Computed values

| Formula | Symmetry | Functional | Result |
|---|---|---|---|
| Bi2CdS4 | C2/m, #12 | PBE0 | unit cell volume (Z = 4) 715.4 Å³ |
| CaPt4O8 | R-3m, #166 | DFT (PBEsol) | unit cell volume (hexagonal axes, Z = 3) 559.9 Å³ |
| Zr2Ti3Ni4 | P21/c, #14 | DFT (r2SCAN) | unit cell volume (18 atoms) 276.8 Å³ |
| TiScO3 | R3c | SevenNet-l3i5 (machine-learned potential) | unit cell volume (hexagonal axes, Z = 6) 338.4 Å³; volume per atom 11.28 Å³ |